DFT results

| Formula | Symmetry | Method | Result |
|---|---|---|---|
| rhombohedral TiTe₂ | R3m | rev-vdW-DF2 | unit cell volume (hexagonal axes, 9 atoms) 243.3 Å³ |
| rhombohedral Si₃C₂ | R3m | rev-vdW-DF2 | conventional cell volume (hexagonal axes, Z = 6) 358.2 Å³ |